First-principles data

## rhombohedral nickel (R-3m)
PET-OMat-S (machine-learned potential) results
bulk elastic modulus: 205 GPa
experiment: Ni (phase not stated): bulk modulus = 186.2 GPa (single crystal, 140 K, cubic, derived from single-crystal elastic constants)

## SiCO2Cl (C2/m)
SevenNet-0 (machine-learned potential) results
bulk elastic modulus: 7 GPa